Simulation summary

* SrB2Se6 (Cmc2_1, #36): r²SCAN powder SHG coefficient 5.22 pm/V, largest nonlinear optical coefficient d with fundamental and second harmonic polarised in the same direction 8.19 pm/V, nonlinear optical Miller delta δM 0.052 pm/V
* Sr4O(SeO3)Se2 (Pm, #6): r²SCAN powder SHG coefficient 4.52 pm/V, largest nonlinear optical coefficient d with fundamental and second harmonic polarised in the same direction 7.97 pm/V, nonlinear optical Miller delta δM 0.140 pm/V
* Si3As4 (P-43m): r²SCAN powder SHG coefficient 155 pm/V, largest nonlinear optical coefficient d with fundamental and second harmonic polarised in the same direction 211 pm/V, refractive index (RI) 3.661, nonlinear optical Miller delta δM 0.081 pm/V
* Cu2MgSiTe3S (Cm): r²SCAN powder SHG coefficient 51.8 pm/V, largest nonlinear optical coefficient d with fundamental and second harmonic polarised in the same direction 87.1 pm/V, nonlinear optical Miller delta δM 0.123 pm/V